HSEsol predicts that rock-salt BaS (space group No. 225) (remark: of the electrons alone, at long wavelengths) has a refractive index of 2.10 and a n_max − n_min of 0.000. As measured, it has a refractive index of 2.155 (B1, rock salt, at 589 nm).

r2SCAN, of the electrons alone, at long wavelengths predicts that Mg31Zn8GeO40 (space group P4/m) has a refractive index of 1.896 and a n_max − n_min of 0.028.

r2SCANh predicts that CsCl-type CsBr (space group Pm-3m) (remark: of the electrons alone, at long wavelengths) has a refractive index of 1.68 and a n_max − n_min of 0.000. As measured, CsBr (Pm-3m) has a refractive index of 1.66 (typical value).

r2SCAN, of the electrons alone, at long wavelengths gives HfZr3O8 (space group I-42m) a refractive index of 2.233 and a n_max − n_min of 0.126.